Simulation summary

1. trigonal Ti₄Ge₂CO (P3̄m1, #164): DFT (r2SCAN) O-site V_zz -0.80 ×10²¹ V/m², asymmetry parameter of the electric field gradient at O 0.00, O quadrupolar coupling constant C_Q (absolute value) 0.497 MHz, highest zero-field quadrupole resonance frequency of the O nuclei 0.149 MHz
2. hexagonal Sn₃Y₁₀Te₃ (P6̄2m, #189): DFT (r2SCAN) Sn-site V_zz 7.88 ×10²¹ V/m², asymmetry parameter of the electric field gradient at Sn 0.32, Te-site V_zz 2.02 ×10²¹ V/m², asymmetry parameter of the electric field gradient at Te 0.88
3. rhombohedral NpSc₃Tl₄Te₈ (R3̄m, #166): r2SCAN+rVV10 Sc-site V_zz -0.53 ×10²¹ V/m², asymmetry parameter of the electric field gradient at Sc 0.09, Sc quadrupolar coupling constant C_Q (absolute value) 2.80 MHz, highest zero-field quadrupole resonance frequency of the Sc nuclei 0.599 MHz
4. monoclinic Al₃Mo₂V₄C₃ (C2/c, #15): DFT (r2SCAN) Mo-site V_zz 3.32 ×10²¹ V/m², asymmetry parameter of the electric field gradient at Mo 0.18, Mo quadrupolar coupling constant C_Q (absolute value) 1.77 MHz, highest zero-field quadrupole resonance frequency of the Mo nuclei 0.527 MHz
5. hexagonal Ga₃Ni₂Sc (P6/mmm, #191): DFT (r2SCAN) Sc-site V_zz 3.06 ×10²¹ V/m², asymmetry parameter of the electric field gradient at Sc 0.00, Sc quadrupolar coupling constant C_Q (absolute value) 16.3 MHz, highest zero-field quadrupole resonance frequency of the Sc nuclei 3.49 MHz, Ni-site V_zz 1.40 ×10²¹ V/m², asymmetry parameter of the electric field gradient at Ni 0.00
6. monoclinic CoCd₂SrF₈ (P2/m, #10): r2SCAN+U Co-site V_zz 3.84 ×10²¹ V/m², asymmetry parameter of the electric field gradient at Co 0.32, Co quadrupolar coupling constant C_Q (absolute value) 39.0 MHz, highest zero-field quadrupole resonance frequency of the Co nuclei 8.27 MHz
7. CaEuCu2Sb2 (P-3m1): DFT (r2SCAN) Ca-site V_zz -0.29 ×10²¹ V/m², asymmetry parameter of the electric field gradient at Ca 0.00, Ca quadrupolar coupling constant C_Q (absolute value) 0.282 MHz, highest zero-field quadrupole resonance frequency of the Ca nuclei 0.060 MHz, Eu-site V_zz -0.91 ×10²¹ V/m², asymmetry parameter of the electric field gradient at Eu 0.00
8. trigonal ZnBa₃Sb₂O₉ (P3̄m1, #164): DFT (r2SCAN) Zn-site V_zz -0.68 ×10²¹ V/m², asymmetry parameter of the electric field gradient at Zn 0.00, Zn quadrupolar coupling constant C_Q (absolute value) 2.00 MHz, highest zero-field quadrupole resonance frequency of the Zn nuclei 0.601 MHz, Sb-site V_zz 5.15 ×10²¹ V/m², asymmetry parameter of the electric field gradient at Sb 0.00
9. monoclinic Ba₆Ge₂O (P2₁/c, #14): DFT (r2SCAN) Ge-site V_zz 2.92 ×10²¹ V/m², asymmetry parameter of the electric field gradient at Ge 0.69, Ge quadrupolar coupling constant C_Q (absolute value) 13.8 MHz, highest zero-field quadrupole resonance frequency of the Ge nuclei 2.21 MHz, O-site V_zz 1.03 ×10²¹ V/m², asymmetry parameter of the electric field gradient at O 0.42
10. tetragonal Rh₄La₂P₃ (I4̄m2, #119): DFT (r2SCAN) La-site V_zz 4.46 ×10²¹ V/m², asymmetry parameter of the electric field gradient at La 0.54, La quadrupolar coupling constant C_Q (absolute value) 22.2 MHz, highest zero-field quadrupole resonance frequency of the La nuclei 4.61 MHz
11. trigonal VNaCs₂H₆ (P3̄m1, #164): DFT (r2SCAN) Cs-site V_zz 7.22 ×10²¹ V/m², asymmetry parameter of the electric field gradient at Cs 0.22, Cs quadrupolar coupling constant C_Q (absolute value) 0.599 MHz, highest zero-field quadrupole resonance frequency of the Cs nuclei 0.128 MHz, Na-site V_zz -2.21 ×10²¹ V/m², asymmetry parameter of the electric field gradient at Na 0.03
12. monoclinic PdFeCa₂O₆ (P2₁/c, #14): r2SCAN+U Ca-site V_zz -2.22 ×10²¹ V/m², asymmetry parameter of the electric field gradient at Ca 0.48, Ca quadrupolar coupling constant C_Q (absolute value) 2.19 MHz, highest zero-field quadrupole resonance frequency of the Ca nuclei 0.459 MHz, Fe-site V_zz -1.19 ×10²¹ V/m², asymmetry parameter of the electric field gradient at Fe 0.33
13. monoclinic ZnBaTlBr₅ (C2/c, #15): r2SCAN+rVV10 Zn-site V_zz 0.78 ×10²¹ V/m², asymmetry parameter of the electric field gradient at Zn 0.88, Zn quadrupolar coupling constant C_Q (absolute value) 2.30 MHz, highest zero-field quadrupole resonance frequency of the Zn nuclei 0.619 MHz
14. monoclinic Rh₂Sr₂As (C2/c, #15): DFT (r2SCAN) As-site V_zz -2.44 ×10²¹ V/m², asymmetry parameter of the electric field gradient at As 0.42, As quadrupolar coupling constant C_Q (absolute value) 18.3 MHz, highest zero-field quadrupole resonance frequency of the As nuclei 9.43 MHz
15. monoclinic Ga₂Cr₂V₃ (C2/m, #12): DFT (r2SCAN) Cr-site V_zz -1.81 ×10²¹ V/m², asymmetry parameter of the electric field gradient at Cr 0.46, Cr quadrupolar coupling constant C_Q (absolute value) 6.57 MHz, highest zero-field quadrupole resonance frequency of the Cr nuclei 3.40 MHz, Ga-site V_zz -3.69 ×10²¹ V/m², asymmetry parameter of the electric field gradient at Ga 0.64
16. monoclinic TaAc₂KO₆ (C2/m, #12): DFT (r2SCAN) K-site V_zz 1.81 ×10²¹ V/m², asymmetry parameter of the electric field gradient at K 0.58, K quadrupolar coupling constant C_Q (absolute value) 2.65 MHz, highest zero-field quadrupole resonance frequency of the K nuclei 1.40 MHz, Ta-site V_zz 23.0 ×10²¹ V/m², asymmetry parameter of the electric field gradient at Ta 0.06